HSE06 run on LiSbF4 [P213], (210) surface, ending in F (out of SbF2) over Sb, F, SbF (out of SbF2) and Li, from the bulk band edges finished: surface ionization energy = 8.23 eV
r2SCAN+rVV10 run on (1-11) CdC₁₂N₂H₁₀Br₂ surface [P-1], 2 H termination above CdC₁₂N₂H₆Br₂, from the bulk band edges finished: surface ionization energy = 6.44 eV